{"formula": "bilayer with tungsten diselenide on top of MoSi₂N₄", "xc": "HSE06 with r2SCAN's spin-orbit shift", "computed bandgap of MoSi₂N₄ [eV]": 2.40, "computed bandgap of WSe₂ [eV]": 1.72}
{"formula": "bilayer with scandium oxybromide on top of MoSSe", "xc": "HSE06 with r2SCAN's spin-orbit shift", "computed bandgap of MoSSe [eV]": 1.94, "computed bandgap of ScOBr [eV]": 4.83}
{"formula": "BiTeBr on HfSeS", "xc": "HSE06 with r2SCAN's spin-orbit shift", "computed bandgap of HfSeS [eV]": 1.41, "computed bandgap of BiTeBr [eV]": 1.41}
{"formula": "bilayer with CaFI on top of MgPSe₃", "xc": "HSE06 with r2SCAN's spin-orbit shift", "computed bandgap of MgPSe₃ [eV]": 3.04, "computed bandgap of CaFI [eV]": 5.25}